Computed values

1. CaHfN2 in R-3m, No. 166: r2SCAN meta-GGA first-neighbor distance r(Hf–N) 2.24 angstrom, first-neighbor distance r(Ca–N) 2.48 angstrom
2. Ca2InO6V in P21/c, No. 14, mobile holes (h⁺): r2SCAN + spin-orbit coupling absolute Seebeck coefficient S(T = 300 K) at doping level N = 1e+18 cm⁻³ 780 μV/K, absolute Seebeck coefficient S(T = 300 K) at doping level N = 1e+19 cm⁻³ 582 μV/K, absolute Seebeck coefficient S(T = 300 K) at doping level N = 1e+20 cm⁻³ 384 μV/K, absolute Seebeck coefficient S(T = 300 K) at doping level N = 1e+21 cm⁻³ 189 μV/K
3. Cu2Fe3NbO24P6 in P1, No. 1: r2SCAN+U distance to the convex hull 41 meV atom⁻¹, density ρ 3.62 g/cm^3
4. C6H10N8O8Zn3 in P21/c, No. 14: r2SCAN+rVV10 elastic stiffness C11 58.8 GPa, elastic stiffness C12 27.7 GPa, elastic stiffness C13 17.1 GPa, elastic stiffness C22 98.6 GPa, elastic stiffness C23 9.6 GPa, elastic stiffness C33 39.3 GPa
5. AuHfZr in P4/mmm, No. 123: r2SCAN meta-GGA reflectivity at 450 nm 55 %, reflectivity at 550 nm 53 %, reflectivity at 633 nm 54 %, reflectivity at 650 nm 54 %
6. AsLaS in Pnma, No. 62, single aluminum impurity atom: r2SCAN meta-GGA (remark: it replaces La; with a chemical potential of -4.53 eV for the replaced atom) dissolution energy from the elemental solute 0.65 eV
7. AgInO(AsO4) in P-1: r2SCAN+rVV10 ΔHf -1.24 eV/atom
8. Fe2MgMn2O16P4 in P1, No. 1: r2SCAN+U magnetization M 0.00 μB per atom
9. NiPdSiSr in R3m, No. 160: RPA@r2SCAN ΔHf -0.54 eV/atom
10. Au2Mg5Pd in Pbam, No. 55: r2SCAN meta-GGA elastic stiffness C11 129 GPa, elastic stiffness C12 37.0 GPa, elastic stiffness C13 49.5 GPa, elastic stiffness C22 128 GPa, elastic stiffness C23 68.1 GPa, elastic stiffness C33 109 GPa
11. TbRhO3 in Pnma, (010) surface, ending in half a plane of Rh over O, from the bulk band edges: HSE06 hybrid DFT (remark: 4f levels left out) CBM depth below vacuum 4.33 eV
12. C15 NaPt2 in Fd-3m: r2SCAN meta-GGA platinum 5d density of states at the Fermi energy per eV per platinum atom 0.44
13. C8H10Cl2N6Zn in C2/c: r2SCAN+rVV10 distance to the convex hull 177 meV atom⁻¹, cohesive energy Ec 4.60 eV/atom, density ρ 1.85 g/cm^3
14. F6Se2SiZn3 in P-3m1, No. 164: SevenNet-l3i5+D3(BJ) (machine-learned potential) (remark: without LO-TO splitting) highest-frequency Γ mode without LO–TO splitting 692 cm-1
15. Al8Hf3Zr in P3m1, No. 156: r2SCAN meta-GGA mean Bader effective charge QB of Hf 0.88 e, mean Bader effective charge QB of Zr 0.98 e, mean Bader effective charge QB of Al -0.45 e
16. octalithium silicate in P63cm, No. 185, mobile holes (h⁺): HSE06 + spin-orbit coupling (remark: The holes are so heavy that they may hop rather than move in bands, which the calculation assumes) (S²σ/τ)_max at room temperature 14 ×10¹⁰ W/(m K² s), (S²σ/τ)_max at T = 600 K 18 ×10¹⁰ W/(m K² s), (S²σ/τ)_max at T = 900 K 19 ×10¹⁰ W/(m K² s)